- Pd$_2$PtSe$_3$Te$_3$ (No. 146): rev-vdW-DF2 conventional cell volume (hexagonal axes, Z = 3) 622.6 Å³
- In4SeS3 (Cm): PET-OMAD-S+D3(BJ) (machine-learned potential) conventional cell volume (16 atoms) 406.6 Å³
- pentlandite nonacobalt octasulfide: r2SCAN conventional cell volume 916.6 Å³, number of formula units Z 4
- AsAuBa$_2$ (No. 160): r2SCAN conventional cell volume (hexagonal axes, Z = 3) 458.1 Å³
- Cu$_2$MgO$_4$ (No. 57): r2SCAN conventional cell volume (Z = 4) 272.4 Å³
- Ag$_4$Cu (No. 123): SevenNet-0 (machine-learned potential) conventional cell volume (10 atoms) 168.6 Å³
- AsI$_4$P$_3$Te$_4$ (No. 156): rVV10 conventional cell volume (12 atoms) 374.8 Å³
- Co$_3$FeMnPt$_3$ (No. 99): PBEsol conventional cell volume (Z = 1) 100.8 Å³
- Mo$_4$N$_6$VZr (No. 146): r2SCAN conventional cell volume (hexagonal axes, Z = 3) 362.6 Å³
- VNb (Pmm2): PET-OMat-S (machine-learned potential) conventional cell volume (8 atoms) 127.9 Å³
- KTe$_2$Y (No. 166): r²SCANh conventional cell volume (hexagonal axes, 12 atoms) 427.6 Å³, volume per atom 35.63 Å³
- Pb$_7$S$_5$Se$_2$ (No. 2): SevenNet-l3i5 (machine-learned potential) conventional cell volume (14 atoms) 391.1 Å³